Q: What does r2SCAN with HSE06 band edges give for lithium replacing magnesium in magnesium orthotitanate (Mg₂TiO₄) [P4₁22] (4c position, (x, y, z) = (0.25, 0.25, 0.38))?
A: The ZPL position for electron capture by a center of charge 0 is 4.16 eV, the lattice reorganization energy λ (e⁻ capture, initial q = 0) is 1.51 eV, the mean phonon energy of the q → q − 1 electron-capture transition with q = 0 is 61 meV, the Huang–Rhys factor S (lower bound, electron capture, q = 0) is 24.9, the classical ΔE_b for nonradiative electron capture at charge 0 is 1.16 eV and the PL peak position for radiative electron capture by the 0 charge state is 2.65 eV.

Q: What does r2SCAN with HSE06 band edges give for Mn on La's site in Ba2LaAg5S6 [C2/m]?
A: The ZPL position for electron capture by a center of charge 0 is 1.86 eV.

Task: estimate the r2SCAN with HSE06 band edges result for a lithium interstitial in ferroelectric orthorhombic zirconium dioxide (remark: further charges may be stable).
Answer: zero-phonon line for hole capture in charge state 0 4.79 eV, reorganization energy for hole capture by the q = 0 defect 0.90 eV, ⟨ħω⟩ (h⁺ capture, initial q = 0) 64 meV, lower bound on the HR factor for hole capture at charge 0 14.1, classical barrier ΔE_b for non-radiative hole capture in the 0 charge state 4.20 eV and PL band maximum ħω_max for radiative capture of a VBM hole in charge state 0 3.89 eV

Task: estimate the hybrid DFT (HSE06) result for a lithium interstitial in ferroelectric orthorhombic hafnia (remark: further charges may be stable).
Answer: zero-phonon line for hole capture in charge state 0 5.33 eV, reorganization energy for hole capture by the q = 0 defect 1.33 eV, ⟨ħω⟩ (h⁺ capture, initial q = 0) 57 meV, lower bound on the HR factor for hole capture at charge 0 23.2, classical barrier ΔE_b for non-radiative hole capture in the 0 charge state 3.02 eV and PL band maximum ħω_max for radiative capture of a VBM hole in charge state 0 4.01 eV

Task: estimate the r2SCAN with HSE06 band edges result for interstitial O in Mg2GeO4 [Imma].
Answer: zero-phonon line for hole capture in charge state -2 3.18 eV, reorganization energy for hole capture by the q = -2 defect 1.51 eV and PL band maximum ħω_max for radiative capture of a VBM hole in charge state -2 1.66 eV

Q: What does r2SCAN with HSE06 band edges give for titanium replacing tin in cassiterite (tin dioxide)?
A: The ZPL position for electron capture by a center of charge +1 is 2.49 eV, the lattice reorganization energy λ (e⁻ capture, initial q = +1) is 1.01 eV, the mean phonon energy of the q → q − 1 electron-capture transition with q = +1 is 53 meV, the Huang–Rhys factor S (lower bound, electron capture, q = +1) is 19.0, the classical ΔE_b for nonradiative electron capture at charge +1 is 0.55 eV and the PL peak position for radiative electron capture by the +1 charge state is 1.49 eV.

Q: What does r2SCAN with HSE06 band edges give for a hydrogen interstitial in akimotoite (magnesium metasilicate)?
A: The zero-phonon line for hole capture in charge state -1 is 5.53 eV, the reorganization energy for hole capture by the q = -1 defect is 2.72 eV, the ⟨ħω⟩ (h⁺ capture, initial q = -1) is 90 meV, the lower bound on the HR factor for hole capture at charge -1 is 30.1, the classical barrier ΔE_b for non-radiative hole capture in the -1 charge state is 0.73 eV and the PL band maximum ħω_max for radiative capture of a VBM hole in charge state -1 is 2.81 eV.

Task: estimate the r2SCAN with HSE06 band edges result for a magnesium vacancy defect in MgZn₃S₄ [P4̄3m] (remark: further charges may be stable).
Answer: ZPL position for electron capture by a center of charge -1 1.97 eV, lattice reorganization energy λ (e⁻ capture, initial q = -1) 0.54 eV, mean phonon energy of the q → q − 1 electron-capture transition with q = -1 25 meV, Huang–Rhys factor S (lower bound, electron capture, q = -1) 21.6, classical ΔE_b for nonradiative electron capture at charge -1 0.96 eV and PL peak position for radiative electron capture by the -1 charge state 1.43 eV

Task: estimate the r2SCAN with HSE06 band edges result for Te on Sb's site in Na2Sb4O7 [C2/c] (site 8f at 0.21 0.43 0.28).
Answer: zero-phonon line for hole capture in charge state -3 2.56 eV, reorganization energy for hole capture by the q = -3 defect 0.91 eV, ⟨ħω⟩ (h⁺ capture, initial q = -3) 31 meV, classical barrier ΔE_b for non-radiative hole capture in the -3 charge state 0.74 eV, PL band maximum ħω_max for radiative capture of a VBM hole in charge state -3 1.65 eV and spectral width of the emission at room temperature (h⁺ capture, initial q = -3) 0.54 eV

Q: What does r2SCAN with HSE06 band edges give for F on O's site in AgZnAsO4 [I-4]?
A: The zero-phonon line for hole capture in charge state -1 is 1.81 eV, the reorganization energy for hole capture by the q = -1 defect is 0.58 eV, the ⟨ħω⟩ (h⁺ capture, initial q = -1) is 37 meV, the lower bound on the HR factor for hole capture at charge -1 is 15.8, the classical barrier ΔE_b for non-radiative hole capture in the -1 charge state is 0.65 eV and the PL band maximum ħω_max for radiative capture of a VBM hole in charge state -1 is 1.23 eV.

Q: What does r2SCAN+rVV10 with HSE06 band edges give for a sulfur vacancy defect in Bi₃SbS₆ [P2₁/m] (2e site (0.75, 0.25, 0.2)) (remark: further charges may be stable)?
A: The zero-phonon line for hole capture in charge state 0 is 0.96 eV, the reorganization energy for hole capture by the q = 0 defect is 0.44 eV, the ⟨ħω⟩ (h⁺ capture, initial q = 0) is 15 meV, the lower bound on the HR factor for hole capture at charge 0 is 29.1, the classical barrier ΔE_b for non-radiative hole capture in the 0 charge state is 0.16 eV and the PL band maximum ħω_max for radiative capture of a VBM hole in charge state 0 is 0.52 eV.

Task: estimate the r2SCAN with HSE06 band edges result for a silicon vacancy defect in Ag₂ZnSiSe₄ [I4̄] (remark: further charges may be stable).
Answer: zero-phonon line for hole capture in charge state -1 1.21 eV, reorganization energy for hole capture by the q = -1 defect 0.52 eV, ⟨ħω⟩ (h⁺ capture, initial q = -1) 6 meV, lower bound on the HR factor for hole capture at charge -1 81.5, classical barrier ΔE_b for non-radiative hole capture in the -1 charge state 0.23 eV and PL band maximum ħω_max for radiative capture of a VBM hole in charge state -1 0.69 eV